Simulation summary

tetragonal Sc$_{4}$Rh$_{3}$Pd (space group P4/mmm) | r²SCAN | minimum scandium–rhodium bond distance d$_{min}$ 2.77 Å | minimum scandium–palladium bond distance d$_{min}$ 2.84 Å
monoclinic Cu$_{2}$RhSe$_{4}$ (space group P2/m) | r²SCAN | reflectivity for light of wavelength 450 nm 45 % | reflectivity for light of wavelength 550 nm 43 % | reflectivity for light of wavelength 633 nm 39 % | reflectivity for light of wavelength 650 nm 39 %
orthorhombic BaPt$_{2}$Ge (space group Pmmn) | r²SCAN | ΔH$_{f}$ -0.79 eV/atom
trigonal CoNi$_{4}$Ru$_{2}$Si$_{4}$ (space group P3m1) | LDA | electronic DOS in a window of about ±0.4 eV centered on the Fermi energy 0.743 states/eV per atom